First-principles data

With r2SCAN+rVV10, we obtain for non-crystalline Ag–Se–S (11 at.% Ag, 60 at.% Se and 29 at.% S) (remark: a learned potential made the glass) a density of 4.25 g/cm³.
With r2SCAN+rVV10 shifted to the HSE06 gap, we obtain for RbAcSnS$_{3}$ (P2$_{1}$/m) a refractive index at 589 nm (nearly perpendicular to the bc plane) of 2.22, a refractive index at 589 nm (at 6° from c) of 2.29 and a refractive index at 589 nm (along b) of 3.01.
Calculations on Ag2Hg7P8Br6 (C2/m) with r2SCAN shifted to the HSE06 gap yield a refractive index at 589 nm (at 14° from c) of 2.89, a refractive index at 589 nm (at 25° from a) of 3.04 and a refractive index at 589 nm (along b) of 3.20.
Calculations on the (2-10) facet of Ba$_{3}$P$_{4}$O$_{13}$ (P-1) (top layer O, then O (out of 3 O), 2 O (out of 3 O) and 3 O) with DFT (r2SCAN) yield a filled surface states above valence top of 0.81 eV and a tensile surface stress averaged over directions of 0.6 N/m.